At the r2SCAN+U level, BaFe2O6Sr (P4/mmm) shows a small-sphere absorption in water over the 400–700 nm range of 18 μm²/μm³ and a small-sphere absorption in water over the 700–1350 nm range of 15 μm²/μm³.

At the r2SCAN level, a neutral missing N atom (V_N) in Mg5N8Ta3 (R-3m) shows a total magnetic moment change ΔM upon vacancy formation of 0.00 μB.

According to r2SCAN+rVV10 with HSE06 band edges, Li on Sn's site in α-SnO (P4/nmm) (in the growth that favours it most) has an energy of formation for net charge 0 with the electron chemical potential at the VBM of 0.48 eV and an energy of formation for net charge -1 with the electron chemical potential at the VBM of 0.59 eV.

At the PET-MAD-S 1.6 (machine-learned potential) level, CsF6RbSe (P3m1) shows a lowest optical-branch frequency at the BZ center (negative for an imaginary mode) of 69.49 1/cm.

At the r2SCAN level, CuF6FrSc (Imma) shows a Cu-projected spin moment magnitude from a calculation with spin-orbit coupling of 0.77 μB.

According to r2SCAN+U, CeGaO3 (Pnma) has a ratio of bulk to shear moduli (K/G) of 2.14, a longitudinal wave speed c_L of 6.36 km/s, a transverse speed of sound of 3.42 km/s, a mean acoustic wave velocity of 3.82 km/s, a Debye temperature of 500 K and a glass limit of κ_lat of 1.4 W/(m·K).

According to r2SCAN+rVV10, RbGa3Cl8 (C2/m) has a density-of-states mass of conduction electrons of 2.6 m_0, an electron effective density of states (Nc) at room temperature of 1.1e+20 cm⁻³, an energy offset of the second conduction band from the first of 0.19 eV, an effective mass of a hole (m*_h) of 6.6 m_0, a hole DOS mass m_dh of 13 m_0 and an effective DOS N_v (T = 300 K) of 1.2e+21 cm⁻³.

At the r2SCAN+rVV10 level, the (110) surface of Sr2SnS4 (Ama2) (ending in S over 3 S, from the bulk band edges) shows a VBM depth below vacuum of 6.76 eV.